First-principles data

Within r2SCAN, BaSr2Sc2O6 (I4/mmm) is found to have an elastic stiffness constant C11 of 152 GPa, an elastic stiffness constant C12 of 108 GPa, an elastic stiffness constant C13 of 67.0 GPa, an elastic stiffness constant C33 of 184 GPa, an elastic stiffness constant C44 of 50.0 GPa and an elastic stiffness constant C66 of 80.0 GPa.

Ni2GaGe3 (C2221) was studied in r2SCAN, where its elastic shear modulus equals 71.2 GPa, its elastic modulus (E) equals 180 GPa, its Poisson coefficient equals 0.26, its density equals 7.73 g cm⁻³, its bulk modulus −V(∂P/∂V) equals 127 GPa and its universal anisotropic index equals 0.05.

Within PBEsol0+SOC, PbHg2ZnS4 (I-42m) is found to have a cell volume per atom of 25.1 Å3/atom.

Mg14CoAlO16 (Pmmm) was studied in r²SCAN+U, where its elastic shear modulus equals 127 GPa, its elastic modulus (E) equals 304 GPa, its Poisson coefficient equals 0.20, its density equals 3.82 g cm⁻³, its bulk modulus −V(∂P/∂V) equals 169 GPa and its universal anisotropic index equals 0.12.

Ca2AlSi3 (Imm2) was studied in r2SCAN, where its NN Si–Si separation equals 2.31 Å, its first-neighbor distance r(Al–Si) equals 2.40 Å and its first-neighbor distance r(Ca–Si) equals 3.11 Å.

Within r2SCAN, Ti2Rh5Ir (Amm2) is found to have a plasma energy ħω_p of 4.82 eV, a square root of the mean-square Fermi velocity of 4.19 ×10⁵ m/s, an interconnect figure of merit ρλ of 9.59 ×10⁻¹⁶ Ω m², a minimum plasma frequency of 4.73 eV, a Drude plasma energy (maximum over directions) of 4.91 eV and a resistivity × MFP along the best axis of 9.00 ×10⁻¹⁶ Ω m².

Within r2SCAN, the point defect V_Cu (q = 0) in CuGa2Te4 (I-42m) (35-atom supercell, elemental reference states) is found to have an E_form of 0.59 eV.

AlNb2Te4 (P21/c) was studied in r²SCAN+rVV10, where its cell volume per atom equals 26.6 Å3/atom.

NiPS (P213) was studied in r2SCAN, where its Ni atomic magnetic moment μ(Ni) equals 0.45 μB and its S atomic magnetic moment μ(S) equals 0.06 μB.

Na3SbO3 (I-43m) was studied in r2SCAN, where its optical refractive index equals 1.796 and its Miller δ equals 0.020 pm/V.

Within r²SCAN+rVV10 with HSE06 band edges, TeO2 on SnS is found to have a ΔE_c (TeO2 relative to SnS) of -0.011 eV.

KAg2SbSe4 (I-42m) was studied in r²SCAN+rVV10, where its V_zz(Sb) equals 1.62 ×10²¹ V/m², its electric field gradient asymmetry η at the antimony nucleus equals 0.00, its Sb quadrupolar coupling magnitude equals 21.2 MHz, its position of the highest-frequency peak in the antimony NQR spectrum equals 6.37 MHz, its V_zz(Se) equals 41.3 ×10²¹ V/m² and its electric field gradient asymmetry η at the selenium nucleus equals 0.56.

Within r²SCAN+rVV10, Na4Ca2GeAs4 (Cc) is found to have an average net Bader charge per Na atom of 0.81 e, an average net Bader charge per Ca atom of 1.41 e, an average net Bader charge per Ge atom of 0.35 e and an average net Bader charge per As atom of -1.61 e.

Within HSE06, the point defect Pb_Ru in pyrochlore Lu2Ru2O7 (1 in every 8 substituted) is found to have an electronic density of states near the Fermi level (within about 0.4 eV) of 0.002 states/eV per atom, a total magnetic moment per cell of 14 μB and a maximum local spin moment of 1.425 μB.

When Sm2SiO4Se (Pbcm) is measured, the density is 6.595 g/cm³ (orthorhombic, calculated from X-ray cell). Within r2SCAN, Sm2SiO4Se (Pbcm) (remark: 4f levels left out) is found to have an E_hull of 0.0 meV/atom and a density of 6.60 g cm⁻³.

the In0.125Al0.5625Ga0.3125Sb/gallium antimonide interface (substrate: GaSb(001)) was studied in HSE06 + SOC, where its ΔE_c (GaSb relative to In0.125Al0.5625Ga0.3125Sb) equals -0.409 eV, its ΔE_v (In0.125Al0.5625Ga0.3125Sb relative to GaSb) equals -0.197 eV, its computed bandgap of In0.125Al0.5625Ga0.3125Sb equals 1.195 eV and its computed bandgap of GaSb equals 0.589 eV.

MgPt6Sb (P4/mmm) was studied in r2SCAN, where its abs. cross section per particle volume (small sphere in water, 400–700 nm) equals 9.7 μm²/μm³ and its abs. cross section per particle volume (small sphere in water, 700–1350 nm) equals 3.0 μm²/μm³.

Within HSE06, the point defect V_Se in ordered BeTe0.75Se0.25 (P-4m2) is found to have a charge-state transition level (2+/+) referenced to the VBM of 1.44 eV, a charge-state transition level (2+/+) under the CBM of 1.19 eV, a charge-state transition level (+/0) referenced to the VBM of 1.60 eV, a donor ionization energy (+/0) of 1.03 eV, a charge-state transition level (0/2−) referenced to the VBM of 2.11 eV and a charge-state transition level (0/2−) under the CBM of 0.51 eV.

Within PBEsol, Sr4CdHgAs4 (Cm) (-1% (001) biaxial strain) (remark: without LO-TO splitting) is found to have a highest optical phonon frequency at Γ of 189 1/cm.

ZnCr2O4 (Fd-3m) was studied in r²SCAN + SOC, where its orbital moment μ_L of Cr for spins parallel to the a axis equals -0.024 μB and its orbital magnetic moment of chromium with spins along the b axis equals -0.024 μB.

Within HSE06, HfPtNiGa (F-43m) is found to have a computed energy gap of 0.00 eV.

Within r2SCAN, pyrochlore Sc2Ge2O7 is found to have an electron effective mass m* of 2.40 m_e.

KSrAg2Te4 (I4mm) was studied in HSE06, where its density equals 5.80 g cm⁻³ and its energy relative to competing phases equals 8 meV/atom.

Within r2SCAN, Ti2VCuN (P4/mmm) is found to have an electronic density of states at the Fermi level N(E_F) of 0.52 per eV per atom.

ordered CuTe0.5Se1.5 (Cc) was studied in r²SCAN + SOC (remark: The undoped crystal's own electrons and holes change the coefficient by 10 μV/K or more up to 10¹⁹ per cm³ at 600 K and up to 10²⁰ at 900 K, and the second set's often at heavier doping and lower temperature too. Those values hang on the gap, and on giving electrons and holes the same relaxation time. r2SCAN usually makes a gap too narrow. HSE06 gives these bands a gap of 0.97 eV), where its intrinsic thermopower at 300 K with a scattering rate proportional to the density of states equals -594 μV/K, its intrinsic thermopower at 600 K with a scattering rate proportional to the density of states equals -307 μV/K and its intrinsic thermopower at 900 K with a scattering rate proportional to the density of states equals -185 μV/K.

Within r2SCAN, Ba2SrCl6 (P-62m) is found to have a formation energy of -2.90 eV per atom.

Nb3Mn (Cmmm) was studied in r2SCAN, where its cell volume per atom equals 16.2 Å3/atom.

Within r2SCAN, epsilon-VO(PO4) (Cc) is found to have an α_e of 3.15, an electron-polaron binding energy E_b of 299 meV, an electron polaron effective mass of 5.1 m_e and an average energy of the polar longitudinal-optic modes of 91 meV.

Within r²SCAN+rVV10, Ba2CaTe3 (P-3m1) (at 600 K) is found to have a frequency below which phonons contribute 50% of κ_L in 100 nm grains of 51 1/cm and a frequency below which phonons contribute 90% of κ_L in 100 nm grains of 89 1/cm.

Within r²SCAN+rVV10, the CdInSbTe (01-18) surface (R3m) (CdInSbTe termination above CdInSbTe, from the bulk band edges) is found to have a surface electron affinity χ of 4.42 eV.

Within r2SCAN, Ba3Ca3SeS5 (Cm) is found to have a static k value of 12.4.

Within r²SCAN with HSE06 band edges, interstitial P in wurtzite BP (P63mc) is found to have a no. of unpaired electrons for defect charge +1 of 0.00, a no. of unpaired electrons for defect charge 0 of 1 and a no. of unpaired electrons for defect charge -1 of 0.00.